{"compound": "rhombohedral SiS2O8", "space_group": "R-3c", "method": "r2SCAN+D4", "exfoliation energy [meV/Å²]": 11.9}
{"compound": "Sn2P2S6", "space_group": "P-1", "method": "r2SCAN+rVV10", "exfoliation energy [meV/Å²]": 15.3}